Calculated properties

## Sc2IrPd (Fm-3m, no. 225)
DFT (r2SCAN) results
electronic DOS at the Fermi energy: 0.47 per eV per atom

## I41md NbP(001) on Pm-3m TaIr3(100)
r2SCAN+rVV10 results
smallest cross-interface atomic separation: 2.43 Å

## KLa2NbO6 (C2/m, no. 12), calculated at 300 K
DFT (r2SCAN) results
lattice thermal conductivity κL: 3.9 W m⁻¹ K⁻¹
kL (no isotope scattering): 3.9 W m⁻¹ K⁻¹
lattice thermal conductivity of a polycrystal with 100 nm grains: 2.8 W m⁻¹ K⁻¹
lattice thermal diffusivity: 1.8 mm²/s
ρc_v: 2.14 MJ/(m³ K)
heat-capacity-weighted anharmonic phonon linewidth as a percentage of frequency: 2.4

## La3EuZr4O14 (R-3m, no. 166)
DFT (r2SCAN) results
site-resolved magnetic moment (Eu): 5.99 Bohr magnetons

## Hf4CoRu3 (Pmmm, no. 47)
DFT (r2SCAN) results
Hf 5d partial density of states at the Fermi level per eV per Hf atom: 0.36
Co 3d partial density of states at the Fermi level per eV per Co atom: 0.30
Ru 4d partial density of states at the Fermi level per eV per Ru atom: 0.17

## MgRhIn5 (P4/mmm, no. 123)
DFT (r2SCAN) results
calculated Eg: 0.00 eV

## 1L-MoS2 contacted by RuO2(110)
r2SCAN+rVV10 with HSE06 band edges results
remark: this method failed a lab check: a barrier's change between two contacts, against spectra
n-type barrier height: 1.158 eV
p-type barrier height: 0.919 eV

## Ta3Rh (P4/mmm, no. 123)
DFT (r2SCAN) results
resistivity × MFP, worst axis: 12.3 ×10⁻¹⁶ Ω m²

## LaMoO4 (C2/c)
r2SCAN+U results
C44: 56.3 GPa
C55: 53.5 GPa
C66: 48.0 GPa
C15: 13.2 GPa
C25: 4.2 GPa
C35: -14.3 GPa

## NiAlGe2 (Cmmm, no. 65)
DFT (r2SCAN) results
crystallographic density Dx: 5.49 g cm⁻³
ΔE vs. competing phases: 32 meV/atom
cohesive energy (E_coh): 4.31 eV atom⁻¹
density of states at the Fermi energy: 0.24 per eV per atom

## Co2GeO4 (R-3m), (01-12) surface, ending in Ge over Co2O4 and, on the other side, ending in Co2O4 over Ge
r2SCAN+U results
average surface formation energy: 1.50 J/m2
depth of empty surface states below the conduction band minimum: 1.67 eV
tensile surface stress averaged over both faces and all in-plane directions: 2.4 N/m

## NaScSn2Cl8 (P2/m, no. 10)
r2SCAN+rVV10 results
calculated smallest direct gap: 2.75 eV
calculated band gap with SOC: 2.69 eV

## Fr2MoOCl5 (I4mm)
r2SCAN+U+rVV10 results
Mo–O nearest-neighbor distance: 1.68 Å
Mo–Cl nearest-neighbor distance: 2.41 Å
Fr–Cl nearest-neighbor distance: 3.61 Å

## KGaO2 (P6_3/mmc, no. 194)
DFT-PBEsol results
heat of formation: -1.80 eV atom⁻¹

## In5Ga2Sb7 (R3m, no. 160)
DFT (r2SCAN) results
heat of formation: -0.22 eV atom⁻¹

## LiI (P63mc)
r2SCAN and r2SCAN+rVV10 results
remark: signs depend on the cell's orientation
r33: 1.29 pm/V
r13: -0.43 pm/V
r51: -0.35 pm/V

## K2AlH5 (P4/mmm)
AK13 results
hole effective mass (harmonic mean over directions): 2.027 m_0

## CaLaBi6 (P4/mmm), neutral Bi vacancy (next to 8 Bi, 2 Ca and 2 La), 32-atom cell
DFT (r2SCAN) results
remark: doubtful
D(E) averaged from about 0.4 eV below to about 0.4 eV above EF: 0.560 states/eV per atom

## As2Se3 (P-1, no. 2)
r2SCAN+rVV10 results
C24: 0.0 GPa
C25: 1.2 GPa
C26: 0.7 GPa
C34: -1.9 GPa
C35: 0.1 GPa
C36: 1.0 GPa

## C16H18N2O3 (P2_1, no. 4)
r2SCAN+rVV10 results
[101] hole mass: 8.4 m_0
hole effective mass along [010]: 14 m_0

## YSc4In5 (P4/mmm, no. 123)
DFT (r2SCAN) results
total magnetic moment per atom: 0.00 μB per atom

## Hf4Ru5Ga (P4/mmm, no. 123)
DFT (r2SCAN) results
heat of formation: -0.79 eV atom⁻¹

## Ti5P3 (Pnma, no. 62)
DFT (r2SCAN) results
Ti 3d partial density of states at the Fermi level per eV per Ti atom: 0.79
P 3p partial density of states at the Fermi level per eV per P atom: 0.062

## NaAuF4 (I4/mcm), holes
HSE06 with spin–orbit coupling results
peak thermoelectric power factor per relaxation time at 300 K: 23 ×10¹⁰ W/(m K² s)
peak thermoelectric power factor per relaxation time at 600 K: 35 ×10¹⁰ W/(m K² s)
peak thermoelectric power factor per relaxation time at 900 K: 38 ×10¹⁰ W/(m K² s)